Simulation summary

Task: estimate the r²SCAN+U result for monoclinic ferric niobate [P2/c] (at 600 K).
Answer: percentage ratio of third-order to harmonic forces under classical thermal sampling 20, four-phonon scattering as a percentage of all scattering of heat-carrying phonons 9 and wave-like tunneling share of κL in percent 20

Task: estimate the r²SCAN+rVV10 shifted to the HSE06 gap result for K3DySc2Te6 [C2/m] (remark: 4f levels left out).
Answer: theoretical excess of the optical onset over the energy gap 0.74 eV, optical absorption edge at 10 μm⁻¹ (direct transitions only) 2.54 eV, α at 589 nm (direct transitions only) 0.00 per μm and η_max of an ideal 0.5 μm thick solar cell (direct transitions only) 9.0 %

Task: estimate the r2SCAN result for the scheelite lutetium vanadate (001) surface (top layer 2 O, then LuV).
Answer: surface energy γ 0.86 J/m^2

Q: What does r2SCAN give for AgHfO(AsO4) [C2/c]?
A: The silver electric field gradient (Vzz) is -9.89 ×10²¹ V/m², the asymmetry parameter of the electric field gradient at Ag is 0.78, the hafnium electric field gradient (Vzz) is -42.3 ×10²¹ V/m², the asymmetry parameter of the electric field gradient at Hf is 0.28, the magnitude of CQ(Hf) is 3448 MHz and the Hf NQR frequency ν_NQR (highest line) is 733 MHz.

Task: estimate the r2SCAN result for CuTaO3 [R-3c].
Answer: electron DOS mass 1.94 m_e, density of states effective mass of holes mdh 11.50 m_e, smallest vertical gap to the next band up among states near the conduction band edge 0.94 eV, electron effective mass in the lightest direction 0.46 m_e, maximum directional electron effective mass 0.78 m_e and abs(Ec↑ − Ec↓) 0.00 eV

Task: estimate the r²SCAN+U result for the lanthanum orthochromite (01-18) surface [R-3c].
Answer: surface energy γ 1.82 J/m^2

Q: What does PBEsol give for the Pt3Ag2 (0001) surface [R-3m] (11.7 Å film)?
A: The vacuum work function is 5.96 eV.

Task: estimate the r2SCAN result for La5Y4Sc [P4/mmm].
Answer: theoretical band gap 0.00 eV

Task: estimate the HSE06 result for Hf3Pt4Bi2Sb2 [I-42m].
Answer: theoretical direct band gap 1.34 eV, theoretical electronic band gap Eg with SOC included 0.69 eV and theoretical direct band gap with SOC 1.23 eV

Task: estimate the GW (G0W0@r²SCAN) result for Cu2FeGeSe4 [I-42m].
Answer: theoretical direct band gap 0.78 eV, quasiparticle residue at the top of the valence band 0.60 and quasiparticle residue at the bottom of the conduction band 0.70

Task: estimate the r²SCAN+rVV10 with HSE06 band edges result for interstitial Sc in ScSb3Te6 [R-3m] (in the growth that favours it most) (remark: further charges may be stable).
Answer: formation energy at the VBM for charge state +3 0.16 eV and formation energy at the VBM for charge state +2 1.03 eV

Q: What does TPSS give for NaAgCdSe2 [P3m1]?
A: The V/N is 24.6 A^3/atom.

Q: What does r2SCAN give for the Ge2B2As4O13 (100) surface [Pba2]?
A: The surface IP is 6.71 eV.

Task: estimate the r²SCAN+rVV10 with HSE06 band edges result for monolayer SnSe on Y(0001) (remark: the sheet didn't stay whole; this method failed a lab check: a barrier's change between two contacts, against spectra).
Answer: n-type Schottky barrier height 0.744 eV and p-type Schottky barrier height 0.802 eV

Q: What does LDA give for Ta2NbAsP2 [Amm2] (-3% uniaxial strain along [001])?
A: The electronic DOS in a window of about ±0.2 eV centered on the Fermi energy is 0.152 states/eV per atom, the energy relative to the unstrained structure is 10.07 meV per atom and the uniaxial stress (+ tensile, − compressive) is -6.834 GPa.

Task: estimate the HSE06+D3(BJ) result for carborundum [Cmmm] (+4.5% shear strain between [010] and [100]).
Answer: energy relative to the unstrained structure 1.343 meV per atom and shear stress τ 0.742 GPa